{"compound": "ordered Mg0.5Cd0.5Te", "space_group": "P3m1, #156", "system": "N-on-Te substitution (N_Te), Wyck. 1b, frac. coords. 1/3 2/3 0.12", "method": "HSE06", "E(−1/0) - E_VBM [eV]": 0.24, "E_CBM - E(−1/0) [eV]": 1.98}
{"compound": "sigma-Ni2P2O7", "space_group": "P21/c", "method": "HSE06", "optical dielectric constant": 3.13, "refractive index": 1.77, "optical anisotropy Δn": 0.012, "sub-gap reflectivity R": 0.077, "electronic polarizability [Å³ per formula unit]": 11.4}
{"compound": "Pd3Ge2", "space_group": "Pnma, #62", "method": "r²SCAN", "crystal density [g/cc]": 9.76, "decomposition energy ΔEd (compound minus competing phases) [meV atom⁻¹]": 35, "cohesive energy [eV/atom]": 4.46, "DOS(EF) [per eV per atom]": 0.26}
{"compound": "zinc blende Si0.5Ge0.5", "space_group": "F-43m, #216", "system": "Sb-vacancy pair (Sb_Si–V_Si), chemically ordered alloy", "method": "HSE06", "remark": "Sb_Si–v_Si(-1) can rearrange into a lower defect; Sb_Si–v_Si can rearrange into a lower defect", "E_bind (> 0 is attractive) for (Sb_Si–V_Si)^-1 from Sb_Si^+1 + V_Si^-2 [eV]": 0.84}
{"compound": "Co2TiSc", "space_group": "Cmmm, #65", "method": "LDA", "calculated energy gap [eV]": 0.00}
{"compound": "Ba2Ag2O5", "space_group": "Pna21", "method": "r2SCAN+U+rVV10", "atomic volume [Å^3/atom]": 17.6}
{"compound": "Ga4ZnRh3La2", "space_group": "P-4m2, #115", "method": "r²SCAN", "heat of formation [eV/atom]": -0.76}
{"compound": "WPdPt", "space_group": "Imm2", "method": "r²SCAN", "position of the reflectivity dip [nm]": 520, "reflectance at the dip [%]": 55}
{"compound": "MgFe2Cl8", "space_group": "C2/m", "method": "r2SCAN+U+rVV10", "energy above hull (E_hull) [meV atom⁻¹]": 62, "crystal density [g/cc]": 2.47}
{"compound": "C6H9N7O3", "space_group": "P-1, #2", "method": "r2SCAN+rVV10", "electron eff. mass (30° off the (100) normal) [m₀]": 5.9, "me* (17° from [001]) [m₀]": 16, "me* (16° from [1−10]) [m₀]": 21}
{"compound": "Li4SrP2", "space_group": "R-3m", "system": "at 600 K", "method": "r²SCAN", "a-axis κph within one 100 nm crystallite [W/mK]": 1.9, "κL ∥ b (within one 100 nm grain) [W/mK]": 1.9, "intragrain lattice thermal conductivity along c for a grain size of 100 nm [W/mK]": 0.99}
{"compound": "In7Te", "space_group": "Fm-3m, #225", "method": "the RPA on the bulk modulus (on r2SCAN's orbitals)", "bulk modulus K calculated within the RPA [GPa]": 39.1}
{"compound": "chalcopyrite In0.5Ga0.5As", "system": "antisite As on the Ga sublattice (As_Ga)", "method": "r2SCAN+rVV10 with HSE06 band edges", "remark": "further charges may be stable", "number of singly occupied orbitals in the +2 charge state": 0.00, "number of singly occupied orbitals in the +1 charge state": 1, "number of singly occupied orbitals in the 0 charge state": 0.00}
{"compound": "AlMn5Ti4", "space_group": "P4/m, #83", "system": "double counting: fixed, bands: r2scan, kelvin: 600", "method": "r2SCAN+DMFT at 600 K with a fixed double counting, paramagnetic", "paramagnetic DMFT band gap [eV]": 0.0, "max. long-lived local moment mz (DMFT, PM phase) [Bohr magnetons]": 1.13, "maximum instantaneous local moment along a single axis (DMFT) [Bohr magnetons]": 2.21}
{"compound": "Zn2SiTe4", "space_group": "I-42m, #121", "method": "DD-RSH-CAM with spin-orbit coupling", "calculated excess of the smallest direct bandgap over the fundamental bandgap at the DD-RSH-CAM level [eV]": 0.59}
{"compound": "Cu2AlBSe4", "space_group": "I-4", "method": "r2SCAN + spin-orbit coupling", "intrinsic Seebeck coefficient at 900 K [uV/K]": -616}
{"compound": "ordered Sr0.5Ca0.5Pd5", "space_group": "Pmmm, #47", "method": "r²SCAN", "ρλ along the worst axis [×10⁻¹⁶ Ω m²]": 13.8}
{"compound": "ordered Hf0.5Zr0.5O2", "space_group": "Pc, #7", "system": "Sr-Ta pair (Sr_Hf–Ta_Hf), chemically ordered alloy", "method": "HSE06", "remark": "the host may rearrange around Sr_Hf–Ta_Hf(+2); shallow levels aren't counted", "highest stable charge state [e]": 2}
{"compound": "HoSF", "space_group": "P4/nmm", "method": "r²SCAN", "remark": "without LO-TO splitting", "highest Γ-point phonon frequency [cm^-1]": 376}
{"compound": "Ga2PtRhSr", "space_group": "I-4m2, #119", "method": "r²SCAN", "D(EF) [per eV per atom]": 0.37}
{"compound": "InNaTeSe", "space_group": "Cc, #9", "method": "HSE06", "calculated Eg^dir [eV]": 2.15, "calculated fundamental gap including spin–orbit effects [eV]": 2.00, "calculated Eg^dir (with SOC) [eV]": 2.00}
{"compound": "Nb2TaSi6", "space_group": "C222, #21", "method": "r²SCAN", "electric field gradient Vzz at Ta [×10²¹ V/m²]": 6.94, "EFG asymmetry parameter η at the Ta site": 0.73, "Ta quadrupolar coupling magnitude [MHz]": 532, "highest-frequency Ta NQR line [MHz]": 108, "electric field gradient Vzz at Nb [×10²¹ V/m²]": -2.55, "EFG asymmetry parameter η at the Nb site": 0.99}
{"compound": "orthorhombic Cu3Sn(001) on triclinic HfZrO4(101) [baddeleyite (-101)]", "method": "r2SCAN+rVV10 with HSE06 band edges", "remark": "this method failed a lab check: a barrier's change between two metals on one substrate", "Schottky barrier height for electrons [eV]": 1.93, "Schottky barrier height for holes [eV]": 3.44}
{"compound": "Ga3InP3Sb", "space_group": "P3m1, #156", "system": "-1.6% (11-20) biaxial strain", "method": "LDA", "E_strained − E_unstrained [meV atom⁻¹]": 5.063, "mean in-plane normal stress in the tension-positive convention [GPa]": -2.299}